DFT results

Task: estimate the r2SCAN result for PtGeS in #29.
Answer: field gradient Vzz (Ge) 12.7 ×10²¹ V/m², field gradient's asymmetry (Ge) 0.05, quadrupole coupling size (Ge) 60.2 MHz, highest NQR line (Ge) 10.0 MHz, field gradient Vzz (S) 0.74 ×10²¹ V/m² and field gradient's asymmetry (S) 0.71

Task: estimate the r2SCAN result for the niobium germanide Nb2Ge in #140.
Answer: superconducting temperature at other mu star (0.10) 7.0 K and superconducting temperature at other mu star (0.16) 3.8 K

Q: What does PBEsol give for Mg at the In position (9-fold site) in intermetallic Ni2AgIn in #187 (1/9 substitution)?
A: The density of states within about 0.4 eV of the Fermi level is 0.963 states/eV per atom.

Task: estimate the r2SCAN result for the barium strontium oxide BaSr3O4 in #221.
Answer: static permittivity 30.6

Q: What does SevenNet-0 (machine-learned potential) give for neutral interstitial S in beryllium yttrium chromium sulfide BeY3CrS7 in #173 (24-atom supercell, elemental reference states) (remark: not the ground state)?
A: The defect formation energy is 1.31 eV.

Q: What does r2SCAN+rVV10 with HSE06 band edges give for a H vacancy in C14H11LiO4 in #2 (2i position, fractional coordinates 0.03, 0.44, 0.92)?
A: The unpaired electrons (charge +1) is 0.00, the unpaired electrons (charge 0) is 1 and the unpaired electrons (charge -1) is 0.00.

Task: estimate the r2SCAN result for the hafnium aluminum nitride Hf4AlN2 in #63.
Answer: volume 15.1 Å³/atom

Task: estimate the r2SCAN+rVV10 result for AlGaMgTeSe3 in #1.
Answer: isochoric specific heat at 298 K 0.332 J/(g K)